{"formula": "MoSTe", "sg": "#160", "case": "sheet, 5 layers", "xc": "PBE+D3(BJ)", "cleavage energy [J m⁻²]": 0.87}
{"formula": "Ge₂SSe", "sg": "#11", "case": "sheet, 3 layers", "xc": "rev-vdW-DF2", "cleavage energy [J m⁻²]": 0.53}
{"formula": "ScSb₃Se₂Te₄", "sg": "#6", "case": "sheet, 1 layer", "xc": "PET-MAD-S 1.6+D3(BJ) (machine-learned potential)", "cleavage energy [J m⁻²]": 0.35}
{"formula": "Ga₂TeSe", "sg": "#160", "case": "sheet, 3 layers", "xc": "r2SCAN+D3(BJ)", "cleavage energy [J m⁻²]": 0.28}
{"formula": "1T-HfSe₂", "case": "sheet, 2 layers", "xc": "MACE-MPA-0+D3(BJ) (machine-learned potential)", "cleavage energy [J m⁻²]": 0.48}
{"formula": "InGaS2", "sg": "R3m", "case": "sheet, 1 layer", "xc": "PET-MAD-S 1.6+D3(BJ) (machine-learned potential)", "cleavage energy [J m⁻²]": 0.31}
{"formula": "MoTe4Br", "sg": "P-1", "case": "sheet, 2 layers", "xc": "PBE+D3(BJ)", "cleavage energy [J m⁻²]": 0.43}
{"formula": "MoSeTe", "sg": "#164", "case": "sheet, 1 layer", "xc": "LDA", "cleavage energy [J m⁻²]": 0.23}
{"formula": "In₂TeSe", "sg": "#160", "case": "sheet, 1 layer", "xc": "PET-OMAD-S+D3(BJ) (machine-learned potential)", "cleavage energy [J m⁻²]": 0.50}
{"formula": "alpha-GeSe", "case": "sheet, 2 layers", "xc": "rev-vdW-DF2", "cleavage energy [J m⁻²]": 0.50}
{"formula": "alpha-Hg₂MoO₄", "case": "sheet, 2 layers", "xc": "r2SCAN+rVV10", "cleavage energy [J m⁻²]": 0.69}
{"formula": "In₃Ga₃S₂Se₄", "sg": "#8", "case": "sheet, 2 layers", "xc": "SevenNet-l3i5+D3(BJ) (machine-learned potential)", "cleavage energy [J m⁻²]": 0.27}